Simulation summary

1. RbVN2 (P4/nmm): r2SCAN+rVV10 crystal density 4.45 g cm⁻³, energy relative to the most stable decomposition products 85 meV/atom, cohesive energy of the solid 4.74 eV per atom, electronic density of states at the Fermi level N(EF) 0.05 per eV per atom
2. B₄AsP₃ (P4̄3m, cubic): r²SCAN crystal density 3.61 g cm⁻³, energy relative to the most stable decomposition products 19 meV/atom, cohesive energy of the solid 5.10 eV per atom
3. RbHg₂SbBr₂ (Amm2, orthorhombic): r2SCAN+rVV10 crystal density 5.81 g cm⁻³, cohesive energy of the solid 2.08 eV per atom
4. VRe₃C (P6₃/mmc, hexagonal): r²SCAN crystal density 16.49 g cm⁻³, energy relative to the most stable decomposition products 76 meV/atom, cohesive energy of the solid 7.16 eV per atom, electronic density of states at the Fermi level N(EF) 0.68 per eV per atom
5. CuBe₄ (P3̄m1, trigonal): r²SCAN crystal density 3.71 g cm⁻³, energy relative to the most stable decomposition products 148 meV/atom, cohesive energy of the solid 3.76 eV per atom, electronic density of states at the Fermi level N(EF) 0.17 per eV per atom
6. ReBe₁₆B₆ (Fd3̄m, cubic): GGA-PBEsol crystal density 3.82 g cm⁻³, electronic density of states at the Fermi level N(EF) 0.20 per eV per atom
7. RbBa₂LuS₄ (Cmmm, orthorhombic): r2SCAN+rVV10 crystal density 4.69 g cm⁻³, energy relative to the most stable decomposition products 47 meV/atom, cohesive energy of the solid 5.01 eV per atom
8. Y₃HgGa₅ (P6̄2m, hexagonal), spin-paired calculation: r²SCAN crystal density 6.99 g cm⁻³, cohesive energy of the solid 3.69 eV per atom, electronic density of states at the Fermi level N(EF) 0.49 per eV per atom
9. CaH (calcium monohydride) (P4/nmm, tetragonal): r2SCAN+rVV10 crystal density 1.64 g cm⁻³, energy relative to the most stable decomposition products 27 meV/atom, cohesive energy of the solid 2.78 eV per atom, electronic density of states at the Fermi level N(EF) 0.46 per eV per atom
10. CsPbVS₄ (I222, orthorhombic): GGA-PBE crystal density 3.28 g cm⁻³, energy relative to the most stable decomposition products 5 meV/atom, cohesive energy of the solid 3.92 eV per atom
11. MnTe (manganese telluride) (Cm, monoclinic): r²SCAN crystal density 5.38 g cm⁻³, cohesive energy of the solid 3.25 eV per atom [lab value: MnTe (P63/mmc): cohesive energy 585 kJ/mol (heats of formation); MnTe (hexagonal, P63/mmc): density 6 g/cm³ (298 K)]
12. Ta₄Ni₃H (Amm2, orthorhombic): r²SCAN crystal density 14.26 g cm⁻³, cohesive energy of the solid 6.18 eV per atom, electronic density of states at the Fermi level N(EF) 0.653 per eV per atom
13. Au₂PdSn (P6̄m2, hexagonal): GGA-PBEsol crystal density 12.69 g cm⁻³, mean distance between the palladium site and the 6 closest atoms 2.735 angstrom
14. RhSiP (Pmn2₁, orthorhombic): r²SCAN crystal density 5.99 g cm⁻³, cohesive energy of the solid 5.07 eV per atom, electronic density of states at the Fermi level N(EF) 0.176 per eV per atom
15. AsOBr (P2₁, monoclinic): r2SCAN+rVV10 crystal density 4.03 g cm⁻³, energy relative to the most stable decomposition products 2 meV/atom, cohesive energy of the solid 3.40 eV per atom
16. SmIr₂B (P6₂22, hexagonal): GGA-PBE crystal density 13.87 g cm⁻³, energy relative to the most stable decomposition products 113 meV/atom, electronic density of states at the Fermi level N(EF) 0.49 per eV per atom
17. HgNi₃O₆ (C2/m, monoclinic): r²SCAN crystal density 6.42 g cm⁻³, energy relative to the most stable decomposition products 2 meV/atom, cohesive energy of the solid 4.03 eV per atom, electronic density of states at the Fermi level N(EF) 0.34 per eV per atom
18. CoMnO(PO4) (C2/c): r²SCAN crystal density 4.29 g cm⁻³, energy relative to the most stable decomposition products 7 meV/atom, cohesive energy of the solid 5.23 eV per atom
19. Ca₂GdMg₂ (I4/mmm, tetragonal): GGA-PBE crystal density 2.95 g cm⁻³, energy relative to the most stable decomposition products 12 meV/atom, cohesive energy of the solid 2.17 eV per atom, electronic density of states at the Fermi level N(EF) 1.19 per eV per atom
20. MoOF₃ (molybdenum oxytrifluoride) (I4mm, tetragonal): r2SCAN+D4 crystal density 4.39 g cm⁻³, energy relative to the most stable decomposition products 105 meV/atom
21. Ba2TmNbO6 (Fm-3m): GGA-PBE crystal density 6.96 g cm⁻³, energy relative to the most stable decomposition products -46 meV/atom
22. AuSbF₈ (P1̄, triclinic): r2SCAN+D4 crystal density 5.33 g cm⁻³, energy relative to the most stable decomposition products 27 meV/atom
23. fluorite zirconia: r2SCAN+rVV10 crystal density 6.25 g cm⁻³, energy relative to the most stable decomposition products 46 meV/atom, cohesive energy of the solid 7.65 eV per atom [lab value: density 5.89 g/cm³ (cubic, single crystal, synthetic gem cubic zirconia); ZrO2 (P21/c): cohesive energy 7.59 eV per atom (atomization enthalpy at 298 K, from measured heats, thermochemical cycle)]
24. CoIr₂Al₃ (P3̄m1, trigonal): GGA-PBEsol crystal density 11.35 g cm⁻³, ⟨dNN⟩ 2.515 angstrom, unit-cell parameter a 4.161 angstrom, c lattice constant 5.116 angstrom, average distance from Co to its 8 nearest neighbors 2.541 angstrom, average distance from Ir to its 8 nearest neighbors 2.557 angstrom